| Formula | Symmetry | Functional | Result |
|---|---|---|---|
| LiOsBi$_2$O$_6$ | R3 | HSE06 | theoretical E$_{gap}$ 1.64 eV |
| ZnInGaO$_4$ | Cmcm | r²SCAN + spin-orbit coupling | thermoelectric power of the undoped crystal parallel to the a axis at 900 K -442 μV/K; intrinsic Seebeck coefficient along the b axis at 900 K -900 μV/K; Seebeck tensor component S$_{cc}$ at 900 K without doping -846 μV/K |
| Ni$_2$PtGa | P4/mmm | r²SCAN | orbital-resolved DOS at E$_F$ for Ni 3d (eV⁻¹ per Ni atom) 0.56; orbital-resolved DOS at E$_F$ for Pt 5d (eV⁻¹ per Pt atom) 0.24; orbital-resolved DOS at E$_F$ for Ga 4s (eV⁻¹ per Ga atom) 0.14; orbital-resolved DOS at E$_F$ for Ga 4p (eV⁻¹ per Ga atom) 0.16 |
| H$_2$SO$_4$ | C2/c | r²SCAN+rVV10 | elastic stiffness constant C$_{11}$ 77.7 GPa; elastic stiffness constant C$_{12}$ 15.9 GPa; elastic stiffness constant C$_{13}$ 4.3 GPa; elastic stiffness constant C$_{22}$ 22.8 GPa; elastic stiffness constant C$_{23}$ 12.7 GPa; elastic stiffness constant C$_{33}$ 26.3 GPa |